Calculated properties

PET-MAD-S 1.6 (machine-learned potential) predicts that CuInW2S8 [C2/c] has a cell volume V of 1055 Å³ and a number of formula units Z of 4.
r2SCAN+D3(BJ) predicts that CdI2-type NiO2 has a unit cell volume of 29.12 Å³ and a number of atoms in the cell of 3.